Calculated properties

[r2SCAN] rock-salt zirconium(III) nitride, dilute Cu impurity: volume change per Cu solute atom = -1.2 Å³, change in heat of solution ΔH_sol on going from the elemental reference to saturation = 0.00 eV